DFT-r2SCAN predicts that tetragonal Ti-V-Mn-Fe compound TiVMnFe (P4mm) has a V_zz(Ti) of 0.17 ×10²¹ V/m², a titanium electric field gradient (EFG) asymmetry parameter of 0.00, a magnitude of the Ti quadrupole coupling constant of 1.03 MHz, a highest Ti NQR frequency of 0.222 MHz, a V_zz(V) of -0.55 ×10²¹ V/m² and a vanadium electric field gradient (EFG) asymmetry parameter of 0.00.

DFT-r2SCAN predicts that orthorhombic Sc-Ag-Al compound Sc2AgAl3 (Fmmm) has a V_zz(Ag) of 5.94 ×10²¹ V/m² and a silver electric field gradient (EFG) asymmetry parameter of 0.02.

r²SCAN+rVV10 gives orthorhombic C6H4Cl2N2NiS (Pmma) a V_zz(Cl) of -9.39 ×10²¹ V/m², a chlorine electric field gradient (EFG) asymmetry parameter of 0.48, a magnitude of the Cl quadrupole coupling constant of 18.5 MHz and a highest Cl NQR frequency of 9.63 MHz.

DFT-r2SCAN gives orthorhombic V-Co-Ir compound VCo5Ir6 (Immm) a V_zz(V) of -1.32 ×10²¹ V/m², a vanadium electric field gradient (EFG) asymmetry parameter of 0.18, a magnitude of the V quadrupole coupling constant of 1.66 MHz and a highest V NQR frequency of 0.355 MHz.

r²SCAN+rVV10 gives orthorhombic C8H12S2 (Cmce) a V_zz(S) of -26.4 ×10²¹ V/m², a sulfur electric field gradient (EFG) asymmetry parameter of 0.60, a magnitude of the S quadrupole coupling constant of 44.3 MHz and a highest S NQR frequency of 23.4 MHz.

r²SCAN+rVV10 gives C4H4ClNOS (P21/c) a V_zz(Cl) of 37.5 ×10²¹ V/m², a chlorine electric field gradient (EFG) asymmetry parameter of 0.09, a magnitude of the Cl quadrupole coupling constant of 74.1 MHz and a highest Cl NQR frequency of 37.1 MHz.

DFT-r2SCAN gives orthorhombic Co-Ni-Rh compound Co2NiRh (Pmma) a V_zz(Ni) of 1.61 ×10²¹ V/m², a nickel electric field gradient (EFG) asymmetry parameter of 0.69, a magnitude of the Ni quadrupole coupling constant of 6.31 MHz, a highest Ni NQR frequency of 3.40 MHz, a V_zz(Rh) of -0.79 ×10²¹ V/m² and a rhodium electric field gradient (EFG) asymmetry parameter of 0.52.

DFT-r2SCAN gives Tb3Co3Ga (Cmcm) a V_zz(Ga) of 6.98 ×10²¹ V/m², a gallium electric field gradient (EFG) asymmetry parameter of 0.76, a magnitude of the Ga quadrupole coupling constant of 28.9 MHz and a highest Ga NQR frequency of 15.8 MHz.

r²SCAN+U predicts that triclinic rubidium thallium neptunium oxide Rb2TlNp2O7 (P-1) has a V_zz(Tl) of -1.54 ×10²¹ V/m² and a thallium electric field gradient (EFG) asymmetry parameter of 0.13.

DFT-r2SCAN gives GdYCu2O2Te2 (P4mm) a V_zz(Cu) of -0.66 ×10²¹ V/m², a copper electric field gradient (EFG) asymmetry parameter of 0.30, a magnitude of the Cu quadrupole coupling constant of 3.51 MHz, a highest Cu NQR frequency of 1.78 MHz, a V_zz(O) of 0.37 ×10²¹ V/m² and an oxygen electric field gradient (EFG) asymmetry parameter of 0.78.

DFT-r2SCAN gives rhombohedral Ba7TiB6O18 (R-3) a V_zz(Ti) of 0.38 ×10²¹ V/m², a titanium electric field gradient (EFG) asymmetry parameter of 0.00, a magnitude of the Ti quadrupole coupling constant of 2.26 MHz, a highest Ti NQR frequency of 0.485 MHz, a V_zz(B) of 2.55 ×10²¹ V/m² and a boron electric field gradient (EFG) asymmetry parameter of 0.39.

DFT-r2SCAN predicts that tetragonal Cu-Ag-Zn compound Cu4AgZn8 (I4/mmm) has a V_zz(Cu) of -3.73 ×10²¹ V/m², a copper electric field gradient (EFG) asymmetry parameter of 0.20, a magnitude of the Cu quadrupole coupling constant of 19.8 MHz, a highest Cu NQR frequency of 9.97 MHz, a V_zz(Ag) of -0.56 ×10²¹ V/m² and a silver electric field gradient (EFG) asymmetry parameter of 0.00.

DFT-r2SCAN gives Ag2Au6Sb (C2/m) a V_zz(Sb) of -10.3 ×10²¹ V/m², an antimony electric field gradient (EFG) asymmetry parameter of 0.19, a magnitude of the Sb quadrupole coupling constant of 136 MHz and a highest Sb NQR frequency of 40.4 MHz.

r²SCAN+rVV10 predicts that tetragonal dysprosium scandium antimonide DyScSb (P4/nmm) has a V_zz(Sc) of -0.23 ×10²¹ V/m², a scandium electric field gradient (EFG) asymmetry parameter of 0.00, a magnitude of the Sc quadrupole coupling constant of 1.22 MHz, a highest Sc NQR frequency of 0.261 MHz, a V_zz(Sb) of 2.89 ×10²¹ V/m² and an antimony electric field gradient (EFG) asymmetry parameter of 0.00.

r²SCAN+rVV10 predicts that rhombohedral potassium cadmium bromide K4CdBr6 (R-3c) has a V_zz(Cd) of -0.10 ×10²¹ V/m², a cadmium electric field gradient (EFG) asymmetry parameter of 0.00, a V_zz(Br) of 13.0 ×10²¹ V/m², a bromine electric field gradient (EFG) asymmetry parameter of 0.21, a magnitude of the Br quadrupole coupling constant of 96.9 MHz and a highest Br NQR frequency of 48.8 MHz.

DFT-r2SCAN gives orthorhombic Ba-Sr-Cd compound BaSr2Cd4 (Immm) a V_zz(Ba) of -1.30 ×10²¹ V/m², a barium electric field gradient (EFG) asymmetry parameter of 0.62, a magnitude of the Ba quadrupole coupling constant of 7.40 MHz, a highest Ba NQR frequency of 3.93 MHz, a V_zz(Sr) of 0.51 ×10²¹ V/m² and a strontium electric field gradient (EFG) asymmetry parameter of 0.40.

DFT-r2SCAN predicts that Ca3Ag9Ga2 (Immm) has a V_zz(Ga) of -4.71 ×10²¹ V/m², a gallium electric field gradient (EFG) asymmetry parameter of 0.91, a magnitude of the Ga quadrupole coupling constant of 19.5 MHz and a highest Ga NQR frequency of 11.0 MHz.

DFT-r2SCAN gives LaPt2P2 (I4/mmm) a V_zz(La) of -3.16 ×10²¹ V/m², a lanthanum electric field gradient (EFG) asymmetry parameter of 0.00, a magnitude of the La quadrupole coupling constant of 15.8 MHz and a highest La NQR frequency of 3.38 MHz.

DFT-r2SCAN predicts that tetragonal Ni-Cu-Zn compound NiCu2Zn (P4/mmm) has a V_zz(Ni) of -2.32 ×10²¹ V/m², a nickel electric field gradient (EFG) asymmetry parameter of 0.00, a magnitude of the Ni quadrupole coupling constant of 9.09 MHz, a highest Ni NQR frequency of 4.55 MHz, a V_zz(Cu) of 2.84 ×10²¹ V/m² and a copper electric field gradient (EFG) asymmetry parameter of 0.86.

r²SCAN+U predicts that triclinic iron zirconium fluoride FeZrF6 (P-1) has a V_zz(Fe) of 19.8 ×10²¹ V/m², an iron electric field gradient (EFG) asymmetry parameter of 0.03, a V_zz(Zr) of 2.96 ×10²¹ V/m², a zirconium electric field gradient (EFG) asymmetry parameter of 0.19, a magnitude of the Zr quadrupole coupling constant of 12.6 MHz and a highest Zr NQR frequency of 3.75 MHz.

r²SCAN+rVV10 gives cubic Hg3Se2Cl2 (I213) a V_zz(Se) of -6.81 ×10²¹ V/m², a selenium electric field gradient (EFG) asymmetry parameter of 0.00, a V_zz(Cl) of -3.90 ×10²¹ V/m², a chlorine electric field gradient (EFG) asymmetry parameter of 0.00, a magnitude of the Cl quadrupole coupling constant of 7.71 MHz and a highest Cl NQR frequency of 3.86 MHz.

DFT-r2SCAN predicts that hexagonal Hf2CAs (P63/mmc) has a V_zz(As) of -1.15 ×10²¹ V/m², an arsenic electric field gradient (EFG) asymmetry parameter of 0.00, a magnitude of the As quadrupole coupling constant of 8.68 MHz and a highest As NQR frequency of 4.34 MHz.

DFT-r2SCAN predicts that orthorhombic Sc-Ni-Al compound ScNiAl3 (Pnma) has a V_zz(Sc) of 2.16 ×10²¹ V/m², a scandium electric field gradient (EFG) asymmetry parameter of 0.46, a magnitude of the Sc quadrupole coupling constant of 11.5 MHz, a highest Sc NQR frequency of 2.41 MHz, a V_zz(Ni) of 2.25 ×10²¹ V/m² and a nickel electric field gradient (EFG) asymmetry parameter of 0.22.

r²SCAN+rVV10 gives trigonal sodium thallium zirconium chloride NaTlZrCl6 (P-31c) a V_zz(Na) of 0.18 ×10²¹ V/m², a sodium electric field gradient (EFG) asymmetry parameter of 0.00, a magnitude of the Na quadrupole coupling constant of 0.452 MHz, a highest Na NQR frequency of 0.226 MHz, a V_zz(Tl) of 0.37 ×10²¹ V/m² and a thallium electric field gradient (EFG) asymmetry parameter of 0.00.

DFT-r2SCAN gives CaIr4Ga6 (I-42m) a V_zz(Ca) of 3.97 ×10²¹ V/m², a calcium electric field gradient (EFG) asymmetry parameter of 0.00, a magnitude of the Ca quadrupole coupling constant of 3.92 MHz and a highest Ca NQR frequency of 0.840 MHz.

r²SCAN+U predicts that cubic Re3Cu4CaSr8O24 (Pm-3m) has a V_zz(Sr) of -1.56 ×10²¹ V/m², a strontium electric field gradient (EFG) asymmetry parameter of 0.00, a magnitude of the Sr quadrupole coupling constant of 11.5 MHz, a highest Sr NQR frequency of 1.92 MHz, a V_zz(Ca) of 0.00 ×10²¹ V/m² and a V_zz(Re) of -21.6 ×10²¹ V/m².

DFT-r2SCAN gives orthorhombic Nb-V-Ni-Pt compound NbVNiPt (Pmmm) a V_zz(Nb) of 1.30 ×10²¹ V/m², a magnitude of the Nb quadrupole coupling constant of 10.0 MHz, a highest Nb NQR frequency of 1.60 MHz, a V_zz(V) of 2.07 ×10²¹ V/m² and a vanadium electric field gradient (EFG) asymmetry parameter of 0.62.

DFT-r2SCAN gives monoclinic Ca-Au-In compound CaAu4In5 (C2/m) a V_zz(Ca) of 3.26 ×10²¹ V/m², a calcium electric field gradient (EFG) asymmetry parameter of 0.13, a magnitude of the Ca quadrupole coupling constant of 3.22 MHz and a highest Ca NQR frequency of 0.689 MHz.

r²SCAN+rVV10 predicts that orthorhombic copper indium tin selenide CuInSnSe4 (Imma) has a V_zz(Cu) of -0.82 ×10²¹ V/m², a copper electric field gradient (EFG) asymmetry parameter of 0.88, a magnitude of the Cu quadrupole coupling constant of 4.35 MHz, a highest Cu NQR frequency of 2.44 MHz, a V_zz(In) of 2.20 ×10²¹ V/m² and an indium electric field gradient (EFG) asymmetry parameter of 0.01.

DFT-r2SCAN gives trigonal sodium yttrium cadmium fluoride NaYCdF6 (P3) a V_zz(Cd) of -0.45 ×10²¹ V/m² and a cadmium electric field gradient (EFG) asymmetry parameter of 0.00.

r²SCAN+rVV10 predicts that Rb6MnS4 (P63mc) has a V_zz(Mn) of 0.25 ×10²¹ V/m², a manganese electric field gradient (EFG) asymmetry parameter of 0.02, a magnitude of the Mn quadrupole coupling constant of 1.96 MHz and a highest Mn NQR frequency of 0.589 MHz.

DFT-r2SCAN gives monoclinic indium aluminum chromium selenide In2AlCrSe6 (C2/c) a V_zz(In) of 7.65 ×10²¹ V/m², an indium electric field gradient (EFG) asymmetry parameter of 0.85, a magnitude of the In quadrupole coupling constant of 143 MHz, a highest In NQR frequency of 22.4 MHz, a V_zz(Al) of -1.28 ×10²¹ V/m² and an aluminum electric field gradient (EFG) asymmetry parameter of 0.04.